DFT results

compound; symmetry; theory; volume of the unit cell (hexagonal axes, 12 atoms) [Å³]; volume per atom [Å³]
SrNiCuZn; R3m; HSE12s; 245.7; 20.48